r2SCAN+SOC gives the (010) ScPdAg surface (space group Cmcm) (thickness t = 13.7 Å) a density of states within about 0.2 eV of the Fermi level of 0.668 states/eV per atom. TASK gives Mo3Ge (space group P63/mmc) a density of states within about 0.2 eV of the Fermi level of 0.538 states/eV per atom. HSE06 gives the (10-10) Y2Ir3Ga surface (space group P63/mmc) (thickness t = 14.2 Å) a density of states within about 0.2 eV of the Fermi level of 0.465 states/eV per atom. HSE06 predicts that ZrRuRhGa (space group F-43m) (+3.38% shear strain between [110] and [001]) has a density of states within about 0.2 eV of the Fermi level of 0.038 states/eV per atom, an energy relative to the unstrained cell of 6.315 meV/atom and a shear stress of 3.909 GPa. r2SCAN+SOC gives NbIr (space group P4/mmm) (+1.6% biaxial strain in the (110) plane, other dimensions held) a density of states within about 0.2 eV of the Fermi level of 0.831 states/eV per atom and a mean Fermi velocity of 5.889 10⁵ m/s. HISS predicts that the (101) WMo6 surface (space group I4/mmm) (thickness t = 9.3 Å) has a density of states within about 0.2 eV of the Fermi level of 0.563 states/eV per atom. PBEsol gives Y2Sb (space group I4/mmm) a density of states within about 0.2 eV of the Fermi level of 1.116 states/eV per atom, a shear modulus (Hill average) of 40.27 GPa, a Young's modulus (Hill average) of 100.9 GPa, an elastic constant C11 of 104.5 GPa, an elastic constant C12 of 48.66 GPa and an elastic constant C13 of 41.16 GPa. rev-vdW-DF2 predicts that ordered TiS0.5Se1.5 (space group Pm) has a density of states within about 0.2 eV of the Fermi level of 0.279 states/eV per atom. HSE12s predicts that the (100) Co3Ni surface (space group Pmmn) (thickness t = 6.0 Å) (remark: doubtful: the cells may be in different spin or electronic states, so their differences needn't come from the stated change) has a density of states within about 0.2 eV of the Fermi level of 0.218 states/eV per atom, a spin polarisation near the Fermi level of 9.19 % and a largest spin moment on one atom of 2.351 μB. HSE06 predicts that Ti5Al2C3 MAX phase (+2% isotropic strain within the (11-20) plane) has a density of states within about 0.2 eV of the Fermi level of 0.238 states/eV per atom. HSE06 gives TiNiCu4Al2 (space group Pmmm) (-2% biaxial strain in the (010) plane) a density of states within about 0.2 eV of the Fermi level of 0.407 states/eV per atom. WC gives ordered Nb0.8Ta0.2W (space group P4/mmm) a density of states within about 0.2 eV of the Fermi level of 0.665 states/eV per atom. r2SCAN gives the (001) Ni4Al surface (space group Imma) (thickness t = 5.9 Å) a density of states within about 0.2 eV of the Fermi level of 0.771 states/eV per atom, a spin polarisation near the Fermi level of -46.00 % and a largest spin moment on one atom of 0.553 μB. r2SCAN+SOC predicts that MgRhCuGa (space group F-43m) has a density of states within about 0.2 eV of the Fermi level of 0.421 states/eV per atom and a mean Fermi velocity of 7.525 10⁵ m/s. AM05 predicts that HfS (space group P63/mmc) has a density of states within about 0.2 eV of the Fermi level of 0.283 states/eV per atom and a mean Fermi velocity of 5.171 10⁵ m/s. BEEF-vdW predicts that Zr2SiAsTe2 (space group P-4m2) has a density of states within about 0.2 eV of the Fermi level of 0.261 states/eV per atom. r2SCAN+D3(BJ) gives a sheet of NbSeTe (two layers, turned 180°, Se over Nb) a density of states within about 0.2 eV of the Fermi level of 0.988 states/eV per atom and a binding energy of the two layers of 0.431 J/m². PBEsol predicts that Nb4VRh5 (space group P4/mmm) (-1.5% isotropic strain within the (001) plane) has a density of states within about 0.2 eV of the Fermi level of 0.896 states/eV per atom and a mean in-plane stress, positive in tension of -6.005 GPa. r2SCAN predicts that TiSi2-type TiGe2 (+0.5% isotropic strain within the (001) plane) has a density of states within about 0.2 eV of the Fermi level of 0.333 states/eV per atom, an energy relative to the unstrained cell of 0.517 meV/atom and a mean in-plane stress, positive in tension of 1.138 GPa. v2-sregTM predicts that YPd2Al3 (space group P6/mmm) (+3% equibiaxial strain in (10-10), other strain components zero) has a density of states within about 0.2 eV of the Fermi level of 0.434 states/eV per atom. LDA gives Pd3Tl2SeS (space group R3m) a density of states within about 0.2 eV of the Fermi level of 0.545 states/eV per atom. HSE06 gives a (100)-oriented film of Pd5Au7 (t_film ≈ 13 Å, surface ∥ parent {10-12}_hex, Cd replacing the outermost Au) a density of states within about 0.2 eV of the Fermi level of 0.266 states/eV per atom. rVV10 gives TiMoS4 (space group R3m) a density of states within about 0.2 eV of the Fermi level of 0.347 states/eV per atom, a shear modulus (Hill average) of 28.19 GPa, a Young's modulus (Hill average) of 71.70 GPa, an elastic constant C11 of 173.8 GPa, an elastic constant C12 of 57.93 GPa and an elastic constant C13 of 14.43 GPa. LDA predicts that TiNbMoAl2 (space group P-1) (+2% [001] uniaxial strain) has a density of states within about 0.2 eV of the Fermi level of 0.774 states/eV per atom.